Calculated properties

r2SCAN run on monoclinic Cs₂EuP₂O₇ (C2/c) finished: cell volume = 832.8 Å³, number of atoms in the cell = 48
r2SCAN+rVV10 run on monoclinic Bi₂In₄Se₉ (P2₁/m) finished: cell volume (30 atoms) = 815.1 Å³, volume per atom = 27.17 Å³
vdW-DF2 run on ferroelectric LiNbO₃ finished: cell volume (hexagonal axes) = 342.2 Å³, number of formula units Z = 6
PBEsol run on hexagonal Ca₂Zn₂SiAl (P-6m2) finished: cell volume (Z = 1) = 124.4 Å³
PBE run on tetragonal Co₂NiC (I-42m) finished: cell volume (32 atoms) = 288.6 Å³, volume per atom = 9.020 Å³
r2SCAN+rVV10 run on NiV2Br6 (Pnnm) finished: cell volume (18 atoms) = 423.7 Å³
PBEsol run on monoclinic Cu₄Al₃ (C2/m) finished: cell volume = 180.3 Å³, number of formula units Z = 2
MACE-MPA-0 (machine-learned potential) run on Ag3Ga2 (C2/m) finished: cell volume = 187.2 Å³, number of formula units Z = 2, volume per atom = 18.72 Å³